First-principles data

MgCuAg<sub>2</sub> (#225)
functional: DFT (r2SCAN)
plasma energy: 8.95 eV
RMS Fermi velocity: 12.9 ×10⁵ m/s
ρ·λ: 8.04 ×10⁻¹⁶ Ω m²

ZnS2O6Cl2 (P-3)
functional: hybrid DFT (HSE06)
theoretical direct gap E<sub>g</sub>^dir: 6.29 eV
theoretical band gap with SOC: 6.14 eV

TiTa2Mo6 (P-31m)
functional: DFT (LDA)
N(E) within ~0.4 eV of E<sub>F</sub>: 0.720 states/eV per atom

VFeCuB<sub>6</sub> (#194)
functional: DFT (r2SCAN)
net spin moment: 0.33 μB per atom

CH<sub>3</sub>BO<sub>2</sub>N<sub>2</sub> (#4)
functional: the Bethe-Salpeter equation (on r2SCAN's bands)
BSE binding energy of the lowest singlet exciton: 2.261 eV
ΔE<sub>ST</sub>: 252.1 meV
lowest bright exciton oscillator strength for optimally polarised light: 28.1 per nm³
first bright exciton's total oscillator strength: 9.37 per nm³
energy of the first non-dark singlet exciton relative to the lowest singlet: 1 meV
first bright exciton energy above S<sub>1</sub>: 796 meV

La<sub>2</sub>Ni<sub>3</sub>Ru (#166)
functional: DFT (r2SCAN)
bulk modulus K: 122 GPa

Ti<sub>2</sub>Cu (#139)
functional: DFT (r2SCAN)
electric field gradient V<sub>zz</sub> at Ti: -0.16 ×10²¹ V/m²
Ti quadrupolar asymmetry parameter η<sub>Q</sub>: 0.00
modulus of the titanium nuclear quadrupole coupling e²Qq/h: 0.984 MHz
position of the highest-frequency peak in the titanium NQR spectrum: 0.211 MHz
electric field gradient V<sub>zz</sub> at Cu: -3.98 ×10²¹ V/m²
Cu quadrupolar asymmetry parameter η<sub>Q</sub>: 0.00

C<sub>4</sub>H<sub>4</sub>ILiO<sub>5</sub> (#14)
functional: r2SCAN+rVV10
number of electrons in occupied 5p states per I atom: 4.9
band center ε_5p − E<sub>VBM</sub> of occupied I states: -1.23 eV

C16H36Ag2N4O5 (C2)
functional: r2SCAN+rVV10 shifted to the HSE06 gap
threshold energy for direct absorption of 1 per micrometer: 5.65 eV
theoretical energy difference ΔE (absorption onset minus band gap): 0.27 eV
threshold energy for direct absorption of 10 per micrometer: 6.51 eV
589 nm absorption coefficient due to k-conserving transitions: 0.00 per μm
ideal solar cell efficiency for a 0.5 μm thick absorber with direct absorption only: 0.0 %

omega-zirconium (#191)
functional: DFT (r2SCAN)
highest phonon energy ħω_max: 26 meV

Ba<sub>2</sub>Ti<sub>3</sub>O<sub>8</sub> (#100)
functional: DFT (r2SCAN)
net spin moment: 0.00 μB per atom

CuAgS2C2O6F6 (R3)
functional: HSE06+D3(BJ)
remark: doubtful: the cell and its end members may not have kept one structure
formation energy referenced to the R-3 phases of AgSCO<sub>3</sub>F<sub>3</sub> and CuSCO<sub>3</sub>F<sub>3</sub>: 2.268 meV/atom